Computed values

- tetragonal YSnOSe2 [P4/nmm, No. 129]: r²SCAN+rVV10 principal EFG component Vzz at the Y site 7.28 ×10²¹ V/m², Y quadrupolar asymmetry parameter ηQ 0.00, principal EFG component Vzz at the Sn site -13.2 ×10²¹ V/m², Sn quadrupolar asymmetry parameter ηQ 0.00, principal EFG component Vzz at the O site 1.38 ×10²¹ V/m², O quadrupolar asymmetry parameter ηQ 0.00
- monoclinic PdSnS4 [P2/m, No. 10]: r²SCAN+rVV10 principal EFG component Vzz at the Sn site -4.35 ×10²¹ V/m², Sn quadrupolar asymmetry parameter ηQ 0.70
- Au3In2Sn2 [C2/m]: DFT-r2SCAN principal EFG component Vzz at the In site -6.65 ×10²¹ V/m², In quadrupolar asymmetry parameter ηQ 0.65, unsigned quadrupole coupling constant (QCC) of In 124 MHz, highest-frequency In NQR line 20.0 MHz, principal EFG component Vzz at the Sn site 12.2 ×10²¹ V/m², Sn quadrupolar asymmetry parameter ηQ 0.09
- tetragonal Sr4Pt4Si [P4_2/n, No. 86]: DFT-r2SCAN principal EFG component Vzz at the Sr site -8.24 ×10²¹ V/m², Sr quadrupolar asymmetry parameter ηQ 0.23, unsigned quadrupole coupling constant (QCC) of Sr 60.7 MHz, highest-frequency Sr NQR line 10.1 MHz, principal EFG component Vzz at the Si site 3.03 ×10²¹ V/m², Si quadrupolar asymmetry parameter ηQ 0.00
- HfRhAl [Pnma]: DFT-r2SCAN principal EFG component Vzz at the Hf site 12.1 ×10²¹ V/m², Hf quadrupolar asymmetry parameter ηQ 0.33, unsigned quadrupole coupling constant (QCC) of Hf 984 MHz, highest-frequency Hf NQR line 209 MHz, principal EFG component Vzz at the Rh site 13.0 ×10²¹ V/m², Rh quadrupolar asymmetry parameter ηQ 0.75
- monoclinic Ra2Cu2NpS5 [C2/m, No. 12]: DFT-r2SCAN principal EFG component Vzz at the Ra site -16.0 ×10²¹ V/m², Ra quadrupolar asymmetry parameter ηQ 0.07, principal EFG component Vzz at the Cu site 1.87 ×10²¹ V/m², Cu quadrupolar asymmetry parameter ηQ 0.09, unsigned quadrupole coupling constant (QCC) of Cu 9.97 MHz, highest-frequency Cu NQR line 4.99 MHz
- monoclinic C6H12Cl2CuN4O4 [P2_1/c, No. 14]: r²SCAN+rVV10 principal EFG component Vzz at the Cu site -16.5 ×10²¹ V/m², Cu quadrupolar asymmetry parameter ηQ 0.17, unsigned quadrupole coupling constant (QCC) of Cu 87.7 MHz, highest-frequency Cu NQR line 44.0 MHz, principal EFG component Vzz at the Cl site -1.89 ×10²¹ V/m², Cl quadrupolar asymmetry parameter ηQ 0.52
- orthorhombic LuPdGa2 [Cmcm, No. 63]: DFT-r2SCAN principal EFG component Vzz at the Lu site -8.03 ×10²¹ V/m², Lu quadrupolar asymmetry parameter ηQ 0.98, unsigned quadrupole coupling constant (QCC) of Lu 678 MHz, highest-frequency Lu NQR line 130 MHz, principal EFG component Vzz at the Pd site 3.87 ×10²¹ V/m², Pd quadrupolar asymmetry parameter ηQ 0.78
- tetragonal La2Ir4ZnAs3 [P-4m2, No. 115]: DFT-r2SCAN principal EFG component Vzz at the La site 2.57 ×10²¹ V/m², La quadrupolar asymmetry parameter ηQ 0.37, unsigned quadrupole coupling constant (QCC) of La 12.8 MHz, highest-frequency La NQR line 2.70 MHz, Zn quadrupolar asymmetry parameter ηQ 0.00
- cubic La6Sb4O12Se3 [Fd-3m, No. 227]: DFT-r2SCAN principal EFG component Vzz at the La site 15.9 ×10²¹ V/m², La quadrupolar asymmetry parameter ηQ 0.78, unsigned quadrupole coupling constant (QCC) of La 79.1 MHz, highest-frequency La NQR line 15.9 MHz, principal EFG component Vzz at the Sb site -34.0 ×10²¹ V/m², Sb quadrupolar asymmetry parameter ηQ 0.00
- Y2IrGe2 [P4/mbm]: DFT-r2SCAN principal EFG component Vzz at the Y site -0.91 ×10²¹ V/m², principal EFG component Vzz at the Ge site 8.19 ×10²¹ V/m², Ge quadrupolar asymmetry parameter ηQ 0.98, unsigned quadrupole coupling constant (QCC) of Ge 38.8 MHz, highest-frequency Ge NQR line 5.94 MHz
- orthorhombic HfPSe [Immm, No. 71]: DFT-r2SCAN principal EFG component Vzz at the Se site -2.06 ×10²¹ V/m², Se quadrupolar asymmetry parameter ηQ 0.90
- orthorhombic CuSbSe [Pnma, No. 62]: DFT-r2SCAN principal EFG component Vzz at the Cu site 4.69 ×10²¹ V/m², Cu quadrupolar asymmetry parameter ηQ 0.47, unsigned quadrupole coupling constant (QCC) of Cu 24.9 MHz, highest-frequency Cu NQR line 12.9 MHz, principal EFG component Vzz at the Sb site 21.4 ×10²¹ V/m², Sb quadrupolar asymmetry parameter ηQ 1
- monoclinic SrHfVO5 [C2/c, No. 15]: r²SCAN+U principal EFG component Vzz at the Sr site 11.9 ×10²¹ V/m², Sr quadrupolar asymmetry parameter ηQ 0.47, unsigned quadrupole coupling constant (QCC) of Sr 87.8 MHz, highest-frequency Sr NQR line 14.4 MHz, principal EFG component Vzz at the Hf site -36.9 ×10²¹ V/m², Hf quadrupolar asymmetry parameter ηQ 0.08
- tetragonal LaNiPdSb2 [P4/nmm, No. 129]: DFT-r2SCAN principal EFG component Vzz at the La site -0.75 ×10²¹ V/m², La quadrupolar asymmetry parameter ηQ 0.00, unsigned quadrupole coupling constant (QCC) of La 3.73 MHz, highest-frequency La NQR line 0.799 MHz, principal EFG component Vzz at the Ni site -0.25 ×10²¹ V/m², Ni quadrupolar asymmetry parameter ηQ 0.00
- trigonal RbKPtC2 [P3m1, No. 156]: DFT-r2SCAN principal EFG component Vzz at the Rb site 6.54 ×10²¹ V/m², Rb quadrupolar asymmetry parameter ηQ 0.00, unsigned quadrupole coupling constant (QCC) of Rb 21.1 MHz, highest-frequency Rb NQR line 10.6 MHz, principal EFG component Vzz at the K site 2.59 ×10²¹ V/m², K quadrupolar asymmetry parameter ηQ 0.00
- Y5Sc4Ir4 [I4/m]: DFT-r2SCAN principal EFG component Vzz at the Sc site 3.78 ×10²¹ V/m², Sc quadrupolar asymmetry parameter ηQ 0.43, unsigned quadrupole coupling constant (QCC) of Sc 20.1 MHz, highest-frequency Sc NQR line 4.23 MHz
- rhombohedral Li4RhH6 [R-3c, No. 167]: DFT-r2SCAN principal EFG component Vzz at the H site 0.71 ×10²¹ V/m², H quadrupolar asymmetry parameter ηQ 0.11, unsigned quadrupole coupling constant (QCC) of H 0.049 MHz, highest-frequency H NQR line 0.038 MHz
- monoclinic La6Si2N [P2_1/c, No. 14]: DFT-r2SCAN principal EFG component Vzz at the Si site -1.75 ×10²¹ V/m², Si quadrupolar asymmetry parameter ηQ 0.92, principal EFG component Vzz at the N site 0.47 ×10²¹ V/m², N quadrupolar asymmetry parameter ηQ 0.76, unsigned quadrupole coupling constant (QCC) of N 0.234 MHz, highest-frequency N NQR line 0.220 MHz
- tetragonal Sr9CaSi6 [I4/m, No. 87]: DFT-r2SCAN principal EFG component Vzz at the Ca site 4.66 ×10²¹ V/m², Ca quadrupolar asymmetry parameter ηQ 0.00, unsigned quadrupole coupling constant (QCC) of Ca 4.60 MHz, highest-frequency Ca NQR line 0.986 MHz
- trigonal Ni3Cu2Al [P-3m1, No. 164]: DFT-r2SCAN principal EFG component Vzz at the Ni site -1.66 ×10²¹ V/m², Ni quadrupolar asymmetry parameter ηQ 0.97, unsigned quadrupole coupling constant (QCC) of Ni 6.51 MHz, highest-frequency Ni NQR line 3.73 MHz, principal EFG component Vzz at the Al site 0.45 ×10²¹ V/m², Al quadrupolar asymmetry parameter ηQ 0.00
- MgPd4Au [Cmmm]: DFT-r2SCAN principal EFG component Vzz at the Mg site -0.25 ×10²¹ V/m², Mg quadrupolar asymmetry parameter ηQ 0.52, unsigned quadrupole coupling constant (QCC) of Mg 1.20 MHz, highest-frequency Mg NQR line 0.343 MHz
- orthorhombic Y2RhPtAl4 [Amm2, No. 38]: DFT-r2SCAN principal EFG component Vzz at the Rh site -1.66 ×10²¹ V/m²
- triclinic C10H8ClN3O4 [P-1, No. 2]: r²SCAN+rVV10 principal EFG component Vzz at the Cl site 38.0 ×10²¹ V/m², Cl quadrupolar asymmetry parameter ηQ 0.08, unsigned quadrupole coupling constant (QCC) of Cl 75.0 MHz, highest-frequency Cl NQR line 37.5 MHz